First-principles data

hexagonal Ba<sub>3</sub>CoN<sub>3</sub> [P6<sub>3</sub>/m] by r²SCAN → unit cell volume 319.2 Å³, number of atoms in the cell 14, volume per atom 22.80 Å³
CoFe [Cmmm] by EAM (force field) → unit cell volume 45.41 Å³, number of atoms in the cell 4
Ba5Ga5Pb [P-6m2] by r²SCAN → unit cell volume 345.1 Å³, number of atoms in the cell 11, volume per atom 31.37 Å³
monoclinic NaLi<sub>3</sub>Rh<sub>2</sub>O<sub>6</sub> [C2/m] by r²SCAN → unit cell volume 228.2 Å³, number of formula units Z 2, volume per atom 9.510 Å³
orthorhombic CrCu<sub>3</sub> [Pmmn] by PBEsol (remark: not the ground state) → unit cell volume (Z = 2) 96.12 Å³
rhombohedral Ge<sub>2</sub>STe [R-3m] by PBEsol → unit cell volume (hexagonal axes) 266.5 Å³, number of formula units Z 3
tetragonal silver indium diselenide by r2SCAN+rVV10 → unit cell volume 442.4 Å³, number of atoms in the cell 16
monoclinic HfZr<sub>2</sub>O<sub>6</sub> [Cm] by r²SCAN → unit cell volume (Z = 2) 245.3 Å³, volume per atom 13.63 Å³
orthorhombic Ta<sub>3</sub>Mo<sub>5</sub> [Cmmm] by r2SCAN+SOC → unit cell volume (16 atoms) 262.1 Å³
V2FeRh5 [Pbam] by r²SCAN → unit cell volume 212.8 Å³, number of formula units Z 2
orthorhombic Cs<sub>2</sub>Sr<sub>3</sub>Ti<sub>4</sub>O<sub>11</sub>F<sub>2</sub> [Amm2] by r2SCAN+rVV10 → unit cell volume 1199 Å³, number of atoms in the cell 88
HfGe3O8 [P2] by PET-MAD-S 1.6+D3(BJ) (machine-learned potential) → unit cell volume (Z = 1) 117.5 Å³
rhombohedral BiSbSeBr [R-3m] by r²SCAN → unit cell volume (hexagonal axes, Z = 6) 813.8 Å³
CaRh6As4 [R-3m] by r²SCAN → unit cell volume (hexagonal axes) 517.4 Å³, number of formula units Z 3, volume per atom 15.68 Å³
trigonal CuGe<sub>2</sub>ICl<sub>2</sub> [P-3m1] by r2SCAN+D4 → unit cell volume (12 atoms) 333.6 Å³
triclinic GdSn<sub>2</sub>NbV<sub>8</sub>O<sub>28</sub> [P-1] by r²SCAN → unit cell volume 1333 Å³, number of formula units Z 2
trigonal AlYO<sub>3</sub> [P3m1] by PBEsol → unit cell volume 59.08 Å³, number of formula units Z 1
monoclinic Li<sub>2</sub>SiGeO<sub>5</sub> [Cc] by SevenNet-0+D3(BJ) (machine-learned potential) → unit cell volume (36 atoms) 432.3 Å³
rhombohedral ScRhZn<sub>3</sub>Cd [R3m] by PET-OMAD-S (machine-learned potential) → unit cell volume (hexagonal axes) 275.0 Å³, number of atoms in the cell 18
monoclinic K<sub>2</sub>NaAu<sub>3</sub>C<sub>6</sub> [C2/m] by PET-OMat-S (machine-learned potential) → unit cell volume 550.5 Å³, number of formula units Z 2
monoclinic VNbO<sub>4</sub> [P2<sub>1</sub>] by SevenNet-0 (machine-learned potential) → unit cell volume 140.6 Å³, number of formula units Z 2
orthorhombic Ba<sub>2</sub>ScNbO<sub>6</sub> [Pmm2] by MACE-MPA-0 (machine-learned potential) → unit cell volume (10 atoms) 146.6 Å³
BaMg2SeS2 [Immm] by r²SCAN → unit cell volume (12 atoms) 290.2 Å³
hexagonal PrPdSn [P-62m] by r²SCAN → unit cell volume (Z = 3) 211.0 Å³